PBEsol+DMFT gives monoclinic TiNbS$_4$ (C2/m, no. 12) an electronic heat capacity coefficient γ of 6.696 mJ/(mol K²).
PBEsol+DMFT gives tetragonal VNi$_2$Zn (P4/mmm, no. 123) an electronic heat capacity coefficient γ of 8.768 mJ/(mol K²).